DFT results

Ca6Pd5Ag [Cmmm]
functional: r2SCAN meta-GGA
unscreened Drude ħω_p: 4.43 eV
minimum unscreened plasma energy over polarizations: 4.34 eV
energy of the lowest plasmon mode: 9.66 eV
−Re(ε)/Im(ε) at a wavelength of 633 nm: 1.8
solar absorptance of an opaque sample: 30 %
fraction of daylight transmitted by a 10-nm-thick film: 50 %

non-crystalline C$_{81}$Si$_{19}$ (density 2.140 g/cm³)
functional: r2SCAN+rVV10
remark: a learned potential made the glass
pressure (p): -3.9 GPa

perovskite calcium manganese oxide [Pnma]
functional: r2SCAN meta-GGA
density: 4.64 g/cm^3
decomposition energy (negative if stable): 5 meV per atom
atomisation energy per atom: 5.39 eV atom⁻¹

GeSi$_2$N$_4$ [Fd$\bar{3}$m]
functional: r2SCAN meta-GGA
softest optical mode frequency at q = 0 (negative if unstable): 267.0 cm-1
orientation-averaged phonon thermal conductivity at 300 K: 88.22 W/mK
average κ$_L$ at 300 K (isotopically pure): 97.41 W/mK

LiNbO3-type ZnSnO3 [R3c], N on O's site
functional: r2SCAN with HSE06 band edges
ZPL position for hole capture by a center of charge -1: 2.30 eV

AlGeTe$_3$ [Cmc2$_1$]
functional: HSE06 hybrid DFT
computed energy gap including spin-orbit interaction: 0.00 eV

NaGaSiF6 [P312]
functional: r2SCAN meta-GGA
ΔH$_f$: -2.96 eV atom⁻¹

Al$_{16}$SiAs$_{15}$ [I$\bar{4}$3m]
functional: r2SCAN meta-GGA
density: 3.58 g/cm^3
decomposition energy (negative if stable): 41 meV per atom
atomisation energy per atom: 3.83 eV atom⁻¹
density of states at the Fermi level: 0.20 per eV per atom

NaBi(CO$_3$)$_2$ [Pmc2$_1$]
functional: r2SCAN meta-GGA
average volume of sodium atoms by Bader partitioning: 8.0 Å^3
average volume of bismuth atoms by Bader partitioning: 16.9 Å^3
average volume of carbon atoms by Bader partitioning: 3.3 Å^3
average volume of oxygen atoms by Bader partitioning: 14.4 Å^3

D019 WCo$_3$
functional: LDA (VWN)
computed E$_g$: 0.00 eV

Ag$_2$CdSiSe$_3$S [Cm]
functional: r2SCAN+rVV10 and r2SCAN
Froehlich coupling parameter of the electron polaron: 0.432
electron polaron binding energy E$_p$: 10 meV
electron polaron mass: 0.16 mₑ
Fröhlich polaron coupling constant for holes: 1.11
hole polaron binding energy: 27 meV
polaron mass for holes: 1.1 mₑ

Gd$_2$MnSbO$_7$ [Imma]
functional: HSE06 hybrid DFT
computed lowest direct bandgap: 1.69 eV
computed energy gap including spin-orbit interaction: 1.69 eV

SrPdSn$_2$ [Cmcm]
functional: r2SCAN meta-GGA
ΔH$_f$: -0.72 eV atom⁻¹

Ta$_3$WSe$_8$ [Cm]
functional: r2SCAN+rVV10
tantalum 5d density of states at the Fermi energy per eV per tantalum atom: 0.41
tungsten 5d density of states at the Fermi energy per eV per tungsten atom: 0.19
selenium 4p density of states at the Fermi energy per eV per selenium atom: 0.056

Ni$_3$FeAl$_4$ [P4/mmm]
functional: HSE06 hybrid DFT
remark: without LO-TO splitting
top zone-centre optical mode: 402 cm-1

Cs$_2$Cd$_3$I$_8$ [Cm]
functional: r2SCAN+rVV10
distance to the convex hull: 18 meV per atom
atomisation energy per atom: 2.36 eV atom⁻¹
density: 4.59 g/cm^3
ΔH$_f$ (incl. SOC): -1.024 eV atom⁻¹

(001) gamma-MoNi$_3$ surface, outermost layer 2 Ni, subsurface MoNi
functional: r2SCAN meta-GGA
perpendicular relaxation of the outermost nickel atoms away from the slab's central plane: -0.12 Å

TiV$_3$Si$_2$C$_6$ [P3m1], lattice fixed to that of TiMo$_3$Si$_2$C$_6$
functional: r2SCAN+rVV10
remark: doubtful: the average over energy may be far from the value at the Fermi level itself, and can even change the other way
D(E) averaged from about 0.4 eV below to about 0.4 eV above E$_F$: 0.419 states/eV per atom

Ba$_4$HfO$_6$ [R$\bar{3}$c], hole carriers
functional: r2SCAN with spin–orbit coupling
(S²σ/τ)_max at T = 300 K: 4.9 ×10¹⁰ W/(m K² s)
(S²σ/τ)_max at T = 600 K: 11 ×10¹⁰ W/(m K² s)
(S²σ/τ)_max at T = 900 K: 13 ×10¹⁰ W/(m K² s)

Tb4FeGa6Ge6 [Im-3m]
functional: r2SCAN meta-GGA
rms vibrational amplitude of terbium along a single axis at T = 0 K: 0.036 Å
rms vibrational amplitude of iron along a single axis at T = 0 K: 0.047 Å
rms vibrational amplitude of gallium along a single axis at T = 0 K: 0.046 Å
rms vibrational amplitude of germanium along a single axis at T = 0 K: 0.043 Å

Sb$_2$Te [C2/m]
functional: rev-vdW-DF2
density: 6.40 g/cm^3
density of states at the Fermi level: 0.26 per eV per atom

Heusler Ru2MnSi [Fm-3m]
functional: r2SCAN+D3
ΔH$_f$: -0.60 eV atom⁻¹

KV2O4(IO3)3 [Ima2]
functional: HSE06 hybrid DFT
computed E$_g$: 2.93 eV

(001) MgZr$_2$Ag surface [P4mm], outermost layer Mg, subsurface Zr
functional: r2SCAN meta-GGA
work function: 2.97 eV

Be$_2$GeSiAs$_4$ [Pc]
functional: r2SCAN+rVV10
density: 4.53 g/cm^3
atomisation energy per atom: 3.87 eV atom⁻¹

Hf2Rh3Sn [P-3m1]
functional: r2SCAN meta-GGA
lightness in the CIE L*a*b* color space: 69
color coordinate a*: 5
b* coordinate in CIELAB colour space: -1
CIELAB chroma: 5

In$_3$SeS [P2/m]
functional: r2SCAN+SOC
D(E) averaged from about 0.4 eV below to about 0.4 eV above E$_F$: 0.203 states/eV per atom
E$_{mix}$ (ref. In$_3$Se$_2$ and In$_3$S$_2$, both R$\bar{3}$m): 5.216 meV per atom

FeF4 [P21/c]
functional: r2SCAN+U+rVV10 shifted to the HSE06 gap
direct-transition absorption onset at α = 1 × 10⁴ cm⁻¹: 3.44 eV
computed absorption onset relative to the band gap: 0.27 eV
direct-transition absorption onset at α = 10 × 10⁴ cm⁻¹: 3.93 eV
direct optical absorption coefficient α at λ = 589 nm: 0.00 per μm
ideal PCE at 0.5 μm absorber thickness (direct transitions only): 1.2 %

Ca2Cu3Sn [R-3m]
functional: SevenNet-l3i5 (machine-learned potential)
softest optical mode frequency at q = 0 (negative if unstable): 61.92 cm-1

Ca$_2$PdPt$_4$Ge$_3$ [P$\bar{4}$m2]
functional: HSE06 hybrid DFT
computed E$_g$: 0.00 eV

C16H8Fe3N2O9S2 [P-1]
functional: r2SCAN+rVV10
computed E$_g$: 1.85 eV

La$_2$CoIn [P4/mmm]
functional: r2SCAN meta-GGA
optical absorption per unit volume of a small spherical particle in water between 400 and 700 nm: 15 μm²/μm³
optical absorption per unit volume of a small spherical particle in water between 700 and 1350 nm: 4.8 μm²/μm³